Computed values

Formula	Symmetry	Method	Remark	Result
rhombohedral bismuth oxychloride (BiOCl)	R-3m, No. 166	r2SCAN+rVV10	-	total magnetic moment per formula unit 0.00 μB
Cu3Au-type MnPt3	-	PBEsol	-	M_tot 4.19 μB per formula unit
tetragonal ScHfCo2	P4/mmm, No. 123	r²SCAN	-	total magnetic moment 1.15 μB per formula unit
orthorhombic Fe5CoMn6	Immm, No. 71	r²SCAN	another spin order may be lower	M_tot 38.36 μB per formula unit
monoclinic AlHf6N3	P2_1/m, No. 11	r²SCAN	-	net magnetic moment 0.00 μB per formula unit
trigonal Sr8Pt7HfTe8O48	P312, No. 149	r2SCANh	-	total spin moment 0.00 μB/formula unit
cubic cesium calcium iodide	-	r²SCAN	-	magnetic moment 0.00 μB/formula unit
CuGaO3	R-3	r²SCAN	-	magnetic moment 0.00 μB/formula unit
CdI2-type zirconium ditelluride	-	r2SCAN+rVV10	-	net magnetic moment 0.00 μB/formula unit
LiLaNi	Cmcm	r²SCAN	-	magnetic moment 0.00 μB/formula unit
monoclinic PdAsO4	C2/c, No. 15	r²SCAN	-	net magnetic moment 0.00 μB/formula unit
trigonal Pb26BeS27	P3m1, No. 156	r2SCAN+rVV10	-	total spin moment 0.00 μB/formula unit